DFT results

Q: What does HSE06 hybrid DFT give for Ce2Rh (space group R-3m)?
A: The cell volume V (hexagonal axes, Z = 3) is 208.1 Å³ and the volume per atom is 23.12 Å³.

Task: estimate the HSEsol result for potassium tin chloride (KSn2Cl5) (space group P21/c, #14).
Answer: volume of the conventional unit cell (32 atoms) 888.3 Å³

Q: What does PW91 give for ZrSiO4 (space group Cmmm)?
A: The cell volume V is 126.1 Å³ and the number of atoms in the cell is 12.

Q: What does vdW-DF-cx give for thorium nitride iodide (space group P4/nmm, #129)?
A: The volume of the unit cell is 152.3 Å³ and the number of formula units Z is 2.

Task: estimate the r2SCAN meta-GGA result for the Lu-Co compound Lu5Co3 (space group P4/ncc, #130).
Answer: unit-cell volume (Z = 4) 656.3 Å³ and volume per atom 20.51 Å³

Task: estimate the HSE06 hybrid DFT result for lanthanum tungsten nitride (space group C2/m, #12).
Answer: unit cell volume (20 atoms) 317.2 Å³

Q: What does GFN1-xTB (tight binding) give for indium aluminum phosphide (InAl2P3) (space group I-4m2, #119)?
A: The cell volume is 277.0 Å³ and the number of formula units Z is 2.

Task: estimate the r2SCAN+rVV10 result for ZrICl (space group Pm, #6).
Answer: conventional cell volume 168.2 Å³ and number of formula units Z 2

Q: What does r2SCAN meta-GGA give for indium monobromide (space group Cmcm, #63)?
A: The unit-cell volume (Z = 4) is 260.1 Å³.

Task: estimate the DFT (PBEsol) result for scheelite-type ScVO4 (space group I41/a).
Answer: unit cell volume (24 atoms) 246.8 Å³

Q: What does r2SCAN+rVV10 give for rubidium tetrathiotungstate (space group Pnma, #62)?
A: The volume of the unit cell is 833.6 Å³ and the number of formula units Z is 4.

Task: estimate the r2SCAN meta-GGA result for Rb2CsKAg4Te4 (space group C2/m, #12).
Answer: volume of the unit cell 837.6 Å³ and number of atoms in the cell 24

Task: estimate the LAK result for zincblende gallium(III) arsenide.
Answer: cell volume (8 atoms) 191.0 Å³

Q: What does HSE06 hybrid DFT give for CaPdSe2O6 (space group C2/c, #15)?
A: The unit cell volume (Z = 4) is 599.7 Å³.

Task: estimate the TM result for scandium titanium bismuth antimonide (Sc2Ti2BiSb) (space group I4mm, #107).
Answer: cell volume 253.2 Å³, number of formula units Z 2 and volume per atom 21.10 Å³

Q: What does rev-vdW-DF2 give for SnSi7 (space group Cmm2)?
A: The unit cell volume is 370.7 Å³, the number of formula units Z is 2 and the volume per atom is 23.17 Å³.